Calculated properties

When tetragonal bismuth oxide bromide (biaxially strained by -4.5% in the (001) plane) is calculated with PBEsol+D3(BJ) (remark: doubtful), the hole eff. mass (directional harmonic avg.) is 1.339 mₑ.

We ran HSE06 on ZrV3B8 (space group #191) (remark: doubtful: it includes the strain energy of another functional's geometry) and found that its ΔH_f is -0.85 eV/atom.

When GaOF (space group #92) is calculated with r2SCAN, the α_e is 1.90, the polaron binding energy for electrons is 128 meV, the m*_pol (electron) is 0.53 mₑ, the Fröhlich coupling constant α for holes is 5.72 and the mean energy of the longitudinal polar phonons is 66 meV.

We ran r2SCAN+rVV10 on SrSn4Te6 (space group #1) and found that its calculated lowest direct bandgap is 0.60 eV and its calculated E_g (with SOC) is 0.16 eV.

We ran r2SCAN on a learned potential's paths on migration of the Ca interstitial in Ca2Pt2Al (space group #15) (path: the easiest that leads in all three directions) and found that its 3D migration barrier is 0.20 eV.

When a N self-interstitial in Mg2VN3 (space group #36) is calculated with r2SCAN with HSE06 band edges, the number of unpaired electrons in the +1 charge state is 0.00, the number of unpaired electrons in the 0 charge state is 1 and the number of unpaired electrons in the -1 charge state is 0.00.

When Sr5ZnIn4 (space group #123) is calculated with r2SCAN, the elastic stiffness constant C11 is 44.0 GPa, the elastic stiffness constant C12 is 21.2 GPa, the elastic stiffness constant C13 is 24.8 GPa, the elastic stiffness constant C33 is 42.8 GPa, the elastic stiffness constant C44 is 29.6 GPa and the elastic stiffness constant C66 is 30.0 GPa.

We ran r2SCAN on Ho8CoGa3 (space group #186) and found that its elastic stiffness constant C11 is 107 GPa, its elastic stiffness constant C12 is 51.9 GPa, its elastic stiffness constant C13 is 43.2 GPa, its elastic stiffness constant C33 is 77.9 GPa and its elastic stiffness constant C44 is 47.2 GPa.

When AuZn3 (space group #194) is calculated with HSE12s, the mean density of states in a window of roughly ±0.2 eV centred on E_F is 0.209 states/eV per atom.

When SrCa2Ag (space group #63) is calculated with r2SCAN, the average volume per atom is 37.0 A^3/atom.

When Li4NiSbO6 (space group #5) is calculated with r2SCAN+U shifted to the HSE06 gap, the long-wavelength refractive index is 2.02, the optical dielectric constant is 4.07, the 589 nm refractive index is 2.15, the long-wavelength Δn is 0.228, the birefringence Δn at 589 nm is 0.316 and the absorption threshold for vertical transitions at α = 1 μm⁻¹ is 2.39 eV.

We ran PBEsol on GeZr2C3 (space group P3m1) and found that its elastic stiffness constant C13 is 103.6 GPa, its elastic stiffness constant C33 is 283.4 GPa, its elastic stiffness constant C44 is 22.45 GPa, its Poisson's ratio ν_H in the Hill approximation is 0.365, its longitudinal sound speed in the polycrystalline material is 6.216 km/s and its polycrystalline shear wave velocity is 2.865 km/s.

When CsVN2 (space group Fd-3m) (at 600 K) is calculated with r2SCAN, the κ_ph is 4.3 W m-1 K-1, the lattice thermal conductivity κ_l in the absence of isotopic disorder is 4.3 W m-1 K-1, the lattice thermal conductivity at a grain size of 100 nm is 4.1 W m-1 K-1, the lattice thermal diffusivity (D_lat) is 2.0 mm²/s, the heat capacity at constant volume (C_v) is 2.14 MJ/(m³ K) and the heat-capacity-weighted anharmonic linewidth-to-frequency ratio in percent is 5.8.

When Cu2ZnBr4 (space group P-42m) (at 4.5 GPa) is calculated with HSE06, the lowest zone-center optical phonon frequency (negative if imaginary) is 43.27 cm⁻¹.

We ran r2SCAN on Ca2PdGa6 (space group C2/m) and found that its real dielectric function ε_1(633 nm) is -8.2 and its imaginary part of the dielectric function at 633 nm is 28.

We ran r2SCAN on WNi4 (space group I4/m) and found that its mass density is 12.24 g/cc, its energy relative to competing phases is -7 meV/atom, its cohesive energy is 5.38 eV/atom and its electronic DOS g(E_F) is 0.87 per eV per atom.

We ran r2SCAN+rVV10 shifted to the HSE06 gap on ScNpBr6 (space group #12) and found that its absorption threshold for vertical transitions at α = 1 μm⁻¹ is 2.93 eV, its calculated E_onset − E_g is 0.19 eV, its absorption threshold for vertical transitions at α = 10 μm⁻¹ is 3.08 eV, its α at 589 nm (direct transitions only) is 0.00 per μm and its maximum theoretical PV efficiency for a 0.5-micrometer-thick absorber (direct absorption only) is 5.1 %.

When ZnNiFeF6 (space group #102) is calculated with r2SCAN+U, the average volume per atom is 11.6 A^3/atom.

We ran r2SCAN+U shifted to the HSE06 gap on Na5MnO4 (space group #31) and found that its refractive index n along [100] at λ = 589 nm is 1.84, its refractive index for 589 nm light polarised parallel to the b-axis is 1.76 and its refractive index along the c axis at 589 nm is 1.77.

When Gd6MnSi2S14 (space group #143) is calculated with r2SCAN, the largest sphere-integrated spin magnetisation is 6.97 Bohr magnetons.

We ran PET-OMAD-S (machine-learned potential) on Sc5GaN6 (space group #123) and found that its average volume per atom is 10.9 A^3/atom.

We ran r2SCAN+rVV10 on Cd5TeS4 (space group P3m1) and found that its elastic stiffness constant C11 is 79.2 GPa, its elastic stiffness constant C12 is 49.1 GPa, its elastic stiffness constant C13 is 42.6 GPa, its elastic stiffness constant C33 is 87.5 GPa, its elastic stiffness constant C44 is 12.1 GPa and its elastic stiffness constant C14 is -1.1 GPa.

We ran r2SCAN+DMFT at 600 K with a fixed double counting on VMnRu2 (space group #225) (double counting: fixed, bands: r2scan, kelvin: 600) and found that its magnetic-ion contribution to the states at the poorer edge of the DMFT gap (0 if there is no gap or a wide band sets it) is 0.00 %.

When LiFe4N4 (space group #87) is calculated with r2SCAN, the average volume per atom is 11.2 A^3/atom.

When RbSc3S4 (space group #194) is calculated with r2SCAN, the average volume per atom is 20.8 A^3/atom.

When the hexagonal TaB2 (10-12)/cubic CaO (100) interface is calculated with r2SCAN+rVV10 (remark: this method failed a lab check: work of separation), the interfacial work of separation is 1.34 J m⁻².

When Mn9S8 (space group #225) is calculated with r2SCAN, the net spin moment is 0.00 μB/atom.

We ran PBEsol on ordered InAs0.6Sb0.4 (space group #44) and found that its G_Hill is 23.78 GPa, its Hill-averaged Young's modulus is 61.50 GPa, its Poisson's ratio ν_H in the Hill approximation is 0.293, its calculated Vickers hardness (empirical relation) is 3.591 GPa, its longitudinal sound speed in the polycrystalline material is 3.791 km/s and its polycrystalline shear wave velocity is 2.052 km/s.

We ran LDA on Mg2CdI6 (space group C2/m) (at 2 GPa) and found that its conduction-band effective mass is 0.44 mₑ.

When Ni2PtSe4 (space group #227) is calculated with r2SCAN, the real dielectric function ε_1(633 nm) is -6.5 and the imaginary part of the dielectric function at 633 nm is 19.

When Sr2IrAu3Ga4 (space group #115) is calculated with r2SCAN, the n(Ir 5d) per atom summed over filled states is 8.2, the barycentre of the filled part of the Ir 5d band referenced to the Fermi energy is -2.49 eV, the n(Au 5d) per atom summed over filled states is 9.6, the barycentre of the filled part of the Au 5d band referenced to the Fermi energy is -5.25 eV, the n(Ga 4s) per atom summed over filled states is 1.4 and the barycentre of the filled part of the Ga 4s band referenced to the Fermi energy is -6.49 eV.

We ran r2SCAN on RuAsP (space group #10) and found that its upper limit of the phonon spectrum is 444 cm⁻¹, its DOS-weighted average phonon frequency ω_av is 253 cm⁻¹, its Debye characteristic temperature from the first moment of the phonon spectrum is 486 K, its largest gap in the vibrational density of states (VDOS) is 0 cm⁻¹, its E_ZPE is 47.1 meV/atom and its specific heat at constant volume at 298 K is 0.317 J g⁻¹ K⁻¹.